Calculated properties

r2SCAN+rVV10 run on As6 Ba3 Ge4 [P2₁/m] finished: 5p orbital population per Ba atom (occupied states) = 6.0, barium 5p band centre (filled states only, valence band top at zero) = -13.68 eV, 4s orbital population per Ge atom (occupied states) = 1.3, germanium 4s band centre (filled states only, valence band top at zero) = -9.26 eV, 4p orbital population per Ge atom (occupied states) = 2.5, 4s orbital population per As atom (occupied states) = 1.7
r²SCAN run on Ag3 Au6 In1 [P2₁/m] finished: 5p orbital population per In atom (occupied states) = 2.4, occupied In 5p band center relative to the Fermi level = -4.39 eV
r2SCAN+U run on Ce1 O10 U4 [R-3m] finished: 5d orbital population per Ce atom (occupied states) = 1.2, occupied Ce 5d band center relative to the Fermi level = -4.76 eV, 4f orbital population per Ce atom (occupied states) = 1.0, occupied Ce 4f band center relative to the Fermi level = -1.20 eV, 6d orbital population per U atom (occupied states) = 1.4, occupied U 6d band center relative to the Fermi level = -5.33 eV
r²SCAN run on N1 Sc1 Sn1 Ti2 [P4/mmm] finished: 5p orbital population per Sn atom (occupied states) = 3.3, occupied Sn 5p band center relative to the Fermi level = -3.24 eV, 2p orbital population per N atom (occupied states) = 4.2, occupied N 2p band center relative to the Fermi level = -5.16 eV